Q: What does r²SCAN+rVV10 give for amorphous Se-Ge-As (16 at.% Ge and 11 at.% As, balance Se) (remark: a learned potential made the glass; this method failed its lab check; its conductivities tend to be low)?
A: The Allen-Feldman thermal conductivity at room temperature is 0.138 W/m·K and the thermal diffusivity at room temperature is 0.106 mm²/s.